Calculated properties

Crystal, Space group, Functional, Remark, Result
La₁₂Co₅Zn, No. 71, DFT-r2SCAN, -, cell volume V (36 atoms) 991.1 Å³; volume per atom 27.53 Å³
CsTiW3Si8N16, P-6m2, DFT-r2SCAN, -, unit cell volume 373.5 Å³; number of atoms in the cell 29
GePb₃C₆, No. 160, rev-vdW-DF2, -, "unit cell volume (hexagonal axes, 30 atoms) 440.9 Å³"
Cs₃KHg₂F₈, No. 164, DFT-r2SCAN, -, unit cell volume 317.0 Å³; number of formula units Z 1
Pt2Ni3, C2/m, MEAM (force field), -, cell volume (10 atoms) 126.2 Å³
KLiNd₂Mo₄O₁₆, No. 15, r2SCAN+rVV10, -, unit cell volume 1299 Å³; number of formula units Z 4
BaSrO2, Cmmm, optPBE-vdW, -, cell volume V (16 atoms) 405.7 Å³
SrCo₂Ge₂, No. 139, MACE-MPA-0 (machine-learned potential), -, conventional cell volume (Z = 2) 179.1 Å³
NiCr2TiO6, R3, rigid-ion Morse (force field), -, "cell volume V (hexagonal axes, 30 atoms) 301.3 Å³"
NiFeCl₄, No. 74, r2SCAN+rVV10, -, cell volume 488.9 Å³; number of formula units Z 4; volume per atom 20.37 Å³
VMoO₅, No. 85, MACE-MPA-0 (machine-learned potential), doubtful, cell volume V (Z = 2) 211.4 Å³
MgIrTlH₆, No. 149, DFT-r2SCAN, -, unit cell volume (Z = 1) 113.0 Å³